crystal & symmetry & case & theory & result \\
\hline
monoclinic Ba$_2$CrO$_4$ & P2$_1$/c & (0 0 1) facet, top layer Ba, then O, pattern: 2 of 2 that end so, from the bulk band edges & DFT-HSE06 & surface ionization energy 3.33 eV \\
hexagonal Cs$_6$WP$_4$ & P6$_3$mc & - & r²SCAN+rVV10 shifted to the HSE06 gap & calculated onset above band gap 0.53 eV; onset of direct absorption at 10 per μm 2.02 eV; direct absorption at 589 nm 13 per μm; efficiency of an ideal solar cell 0.5 μm thick by direct absorption 18.3 % \\